| Crystal | Space group | Method | Volume of the unit cell (6 atoms) [Å³] |
|---|---|---|---|
| Dy3P2Se | P-3m1 | DFT-r2SCAN | 138.3 |